Calculated properties

Within r2SCAN, La6RhIr2Pd (R3) is found to have a Drude plasma frequency of 2.28 eV, a vF,rms of 2.92 ×10⁵ m/s, a ρ0λ product of 29.6 ×10⁻¹⁶ Ω m², a lowest Drude plasma frequency of 2.23 eV, a largest intraband plasma frequency of 2.38 eV and a ρλ product along the best axis of 29.0 ×10⁻¹⁶ Ω m². Rh5AgGa4 (P4/mmm) was studied in r2SCAN, where its Drude plasma frequency equals 4.28 eV, its vF,rms equals 5.75 ×10⁵ m/s, its ρ0λ product equals 18.1 ×10⁻¹⁶ Ω m², its lowest Drude plasma frequency equals 3.20 eV, its largest intraband plasma frequency equals 4.72 eV and its ρλ product along the best axis equals 14.9 ×10⁻¹⁶ Ω m². Mn2Au3Al3 (P63/mcm) was studied in r2SCAN, where its Drude plasma frequency equals 4.40 eV, its vF,rms equals 6.87 ×10⁵ m/s, its ρ0λ product equals 19.4 ×10⁻¹⁶ Ω m², its lowest Drude plasma frequency equals 3.68 eV, its largest intraband plasma frequency equals 5.58 eV and its ρλ product along the best axis equals 12.3 ×10⁻¹⁶ Ω m². Within r2SCAN, LaPd5Sn2 (Immm) is found to have a Drude plasma frequency of 4.08 eV, a vF,rms of 4.97 ×10⁵ m/s, a ρ0λ product of 16.7 ×10⁻¹⁶ Ω m², a lowest Drude plasma frequency of 3.23 eV, a largest intraband plasma frequency of 5.04 eV and a ρλ product along the best axis of 11.3 ×10⁻¹⁶ Ω m². La2Ni4BiAs3 (P-4m2) was studied in r2SCAN, where its Drude plasma frequency equals 3.29 eV, its vF,rms equals 4.15 ×10⁵ m/s, its ρ0λ product equals 20.5 ×10⁻¹⁶ Ω m², its lowest Drude plasma frequency equals 2.64 eV, its largest intraband plasma frequency equals 3.57 eV and its ρλ product along the best axis equals 16.8 ×10⁻¹⁶ Ω m². Within r2SCAN, LaIrCuGa2 (P4/nmm) is found to have a Drude plasma frequency of 4.36 eV, a vF,rms of 5.28 ×10⁵ m/s, a ρ0λ product of 14.9 ×10⁻¹⁶ Ω m², a lowest Drude plasma frequency of 4.00 eV, a largest intraband plasma frequency of 4.53 eV and a ρλ product along the best axis of 13.9 ×10⁻¹⁶ Ω m². ScPt2Cu (Pmmm) was studied in r2SCAN, where its Drude plasma frequency equals 5.09 eV, its vF,rms equals 7.41 ×10⁵ m/s, its ρ0λ product equals 15.4 ×10⁻¹⁶ Ω m², its lowest Drude plasma frequency equals 4.43 eV, its largest intraband plasma frequency equals 5.57 eV and its ρλ product along the best axis equals 13.2 ×10⁻¹⁶ Ω m². Within r2SCAN, HfTaGe (Pnma) is found to have a Drude plasma frequency of 3.28 eV, a vF,rms of 4.08 ×10⁵ m/s, a ρ0λ product of 19.8 ×10⁻¹⁶ Ω m², a lowest Drude plasma frequency of 2.58 eV, a largest intraband plasma frequency of 4.01 eV and a ρλ product along the best axis of 13.2 ×10⁻¹⁶ Ω m². Within r2SCAN, Ca2CuAg (Amm2) is found to have a Drude plasma frequency of 4.95 eV, a vF,rms of 6.45 ×10⁵ m/s, a ρ0λ product of 14.1 ×10⁻¹⁶ Ω m², a lowest Drude plasma frequency of 4.24 eV, a largest intraband plasma frequency of 5.97 eV and a ρλ product along the best axis of 10.3 ×10⁻¹⁶ Ω m². VRh6Ir2 (C2/m) was studied in r2SCAN, where its Drude plasma frequency equals 5.39 eV, its vF,rms equals 4.01 ×10⁵ m/s, its ρ0λ product equals 7.52 ×10⁻¹⁶ Ω m², its lowest Drude plasma frequency equals 4.25 eV, its largest intraband plasma frequency equals 7.03 eV and its ρλ product along the best axis equals 4.72 ×10⁻¹⁶ Ω m². Within r2SCAN, Mg4CuGa5 (I4) is found to have a Drude plasma frequency of 4.19 eV, a vF,rms of 7.11 ×10⁵ m/s, a ρ0λ product of 20.6 ×10⁻¹⁶ Ω m², a lowest Drude plasma frequency of 4.12 eV, a largest intraband plasma frequency of 4.23 eV and a ρλ product along the best axis of 19.5 ×10⁻¹⁶ Ω m². Ca2Au5Si2 (P4/mmm) was studied in r2SCAN, where its Drude plasma frequency equals 5.42 eV, its vF,rms equals 8.70 ×10⁵ m/s, its ρ0λ product equals 15.1 ×10⁻¹⁶ Ω m², its lowest Drude plasma frequency equals 5.03 eV, its largest intraband plasma frequency equals 5.60 eV and its ρλ product along the best axis equals 14.2 ×10⁻¹⁶ Ω m². Within r2SCAN, La4Pt7 (C222) is found to have a Drude plasma frequency of 2.44 eV, a vF,rms of 3.15 ×10⁵ m/s, a ρ0λ product of 27.8 ×10⁻¹⁶ Ω m², a lowest Drude plasma frequency of 2.08 eV, a largest intraband plasma frequency of 2.87 eV and a ρλ product along the best axis of 19.1 ×10⁻¹⁶ Ω m². Within r2SCAN, LaZnSn (P63/mmc) is found to have a Drude plasma frequency of 3.38 eV, a vF,rms of 4.22 ×10⁵ m/s, a ρ0λ product of 19.2 ×10⁻¹⁶ Ω m², a lowest Drude plasma frequency of 2.83 eV, a largest intraband plasma frequency of 3.63 eV and a ρλ product along the best axis of 17.4 ×10⁻¹⁶ Ω m². La11Pd4Al9 (Cmmm) was studied in r2SCAN, where its Drude plasma frequency equals 2.45 eV, its vF,rms equals 3.29 ×10⁵ m/s, its ρ0λ product equals 29.5 ×10⁻¹⁶ Ω m², its lowest Drude plasma frequency equals 1.40 eV, its largest intraband plasma frequency equals 3.60 eV and its ρλ product along the best axis equals 14.6 ×10⁻¹⁶ Ω m². Within r²SCAN+rVV10, La4SbAs2S (Imma) is found to have a Drude plasma frequency of 3.24 eV, a vF,rms of 6.66 ×10⁵ m/s, a ρ0λ product of 31.4 ×10⁻¹⁶ Ω m², a lowest Drude plasma frequency of 3.23 eV, a largest intraband plasma frequency of 3.26 eV and a ρλ product along the best axis of 31.3 ×10⁻¹⁶ Ω m². α-ThSi2-type YbSi2 was studied in r2SCAN, where its Drude plasma frequency equals 3.09 eV, its vF,rms equals 4.11 ×10⁵ m/s, its ρ0λ product equals 23.2 ×10⁻¹⁶ Ω m², its lowest Drude plasma frequency equals 2.95 eV, its largest intraband plasma frequency equals 3.16 eV and its ρλ product along the best axis equals 21.8 ×10⁻¹⁶ Ω m². LaPd2Al2 (I4/mmm) was studied in r2SCAN, where its Drude plasma frequency equals 5.64 eV, its vF,rms equals 5.89 ×10⁵ m/s, its ρ0λ product equals 9.54 ×10⁻¹⁶ Ω m², its lowest Drude plasma frequency equals 3.53 eV, its largest intraband plasma frequency equals 6.44 eV and its ρλ product along the best axis equals 7.27 ×10⁻¹⁶ Ω m². Within r2SCAN, YMgAu2Al2 (P-3m1) is found to have a Drude plasma frequency of 5.57 eV, a vF,rms of 7.10 ×10⁵ m/s, a ρ0λ product of 11.9 ×10⁻¹⁶ Ω m², a lowest Drude plasma frequency of 4.53 eV, a largest intraband plasma frequency of 6.02 eV and a ρλ product along the best axis of 10.5 ×10⁻¹⁶ Ω m². SrAu6Ga2 (C2/m) was studied in r2SCAN, where its Drude plasma frequency equals 5.31 eV, its vF,rms equals 8.66 ×10⁵ m/s, its ρ0λ product equals 16.1 ×10⁻¹⁶ Ω m², its lowest Drude plasma frequency equals 4.81 eV, its largest intraband plasma frequency equals 5.94 eV and its ρλ product along the best axis equals 13.4 ×10⁻¹⁶ Ω m². La6AgGa2 (Immm) was studied in r2SCAN, where its Drude plasma frequency equals 1.57 eV, its vF,rms equals 1.85 ×10⁵ m/s, its ρ0λ product equals 40.6 ×10⁻¹⁶ Ω m², its lowest Drude plasma frequency equals 1.47 eV, its largest intraband plasma frequency equals 1.64 eV and its ρλ product along the best axis equals 37.5 ×10⁻¹⁶ Ω m². Mg2ZnGa9 (P4/mmm) was studied in r2SCAN, where its Drude plasma frequency equals 8.83 eV, its vF,rms equals 13.3 ×10⁵ m/s, its ρ0λ product equals 8.76 ×10⁻¹⁶ Ω m², its lowest Drude plasma frequency equals 8.27 eV, its largest intraband plasma frequency equals 9.10 eV and its ρλ product along the best axis equals 8.28 ×10⁻¹⁶ Ω m². Within r2SCAN, Ba4Mg3In (P4/mmm) is found to have a Drude plasma frequency of 3.20 eV, a vF,rms of 4.59 ×10⁵ m/s, a ρ0λ product of 22.9 ×10⁻¹⁶ Ω m², a lowest Drude plasma frequency of 2.62 eV, a largest intraband plasma frequency of 3.46 eV and a ρλ product along the best axis of 19.7 ×10⁻¹⁶ Ω m². Within r2SCAN, ScMgAgAl (F-43m) is found to have a Drude plasma frequency of 5.26 eV, a vF,rms of 7.58 ×10⁵ m/s and a ρ0λ product of 13.6 ×10⁻¹⁶ Ω m². Ba6Au3In (P21/m) was studied in r2SCAN, where its Drude plasma frequency equals 1.63 eV, its vF,rms equals 2.41 ×10⁵ m/s, its ρ0λ product equals 50.1 ×10⁻¹⁶ Ω m², its lowest Drude plasma frequency equals 1.27 eV, its largest intraband plasma frequency equals 1.94 eV and its ρλ product along the best axis equals 38.8 ×10⁻¹⁶ Ω m². Within r2SCAN, Sr2PdGe3 (Fmmm) is found to have a Drude plasma frequency of 3.03 eV, a vF,rms of 4.94 ×10⁵ m/s, a ρ0λ product of 28.0 ×10⁻¹⁶ Ω m², a lowest Drude plasma frequency of 1.84 eV, a largest intraband plasma frequency of 3.67 eV and a ρλ product along the best axis of 19.7 ×10⁻¹⁶ Ω m². SrY3Co (Pm-3m) was studied in r2SCAN, where its Drude plasma frequency equals 2.15 eV, its vF,rms equals 2.45 ×10⁵ m/s and its ρ0λ product equals 26.9 ×10⁻¹⁶ Ω m². Within r2SCAN, ScRe2O6 (P21/c) is found to have a Drude plasma frequency of 2.19 eV, a vF,rms of 2.47 ×10⁵ m/s, a ρ0λ product of 27.4 ×10⁻¹⁶ Ω m², a lowest Drude plasma frequency of 0.65 eV, a largest intraband plasma frequency of 2.66 eV and a ρλ product along the best axis of 18.0 ×10⁻¹⁶ Ω m². Within r2SCAN, Hf2ZrRhAu2Al3 (Amm2) is found to have a Drude plasma frequency of 2.94 eV, a vF,rms of 3.92 ×10⁵ m/s, a ρ0λ product of 24.9 ×10⁻¹⁶ Ω m², a lowest Drude plasma frequency of 2.15 eV, a largest intraband plasma frequency of 4.04 eV and a ρλ product along the best axis of 12.4 ×10⁻¹⁶ Ω m². Within r2SCAN, ZrCoNi (Imma) is found to have a Drude plasma frequency of 2.30 eV, a vF,rms of 1.81 ×10⁵ m/s, a ρ0λ product of 18.1 ×10⁻¹⁶ Ω m², a lowest Drude plasma frequency of 2.18 eV, a largest intraband plasma frequency of 2.42 eV and a ρλ product along the best axis of 16.4 ×10⁻¹⁶ Ω m². SrYBi (I4/mmm) was studied in r²SCAN+rVV10, where its Drude plasma frequency equals 2.46 eV, its vF,rms equals 3.95 ×10⁵ m/s, its ρ0λ product equals 34.9 ×10⁻¹⁶ Ω m², its lowest Drude plasma frequency equals 1.02 eV, its largest intraband plasma frequency equals 2.93 eV and its ρλ product along the best axis equals 25.2 ×10⁻¹⁶ Ω m². Within r2SCAN, AgAl8 (I4/mmm) is found to have a Drude plasma frequency of 8.81 eV, a vF,rms of 12.2 ×10⁵ m/s, a ρ0λ product of 8.20 ×10⁻¹⁶ Ω m², a lowest Drude plasma frequency of 8.47 eV, a largest intraband plasma frequency of 9.46 eV and a ρλ product along the best axis of 7.20 ×10⁻¹⁶ Ω m².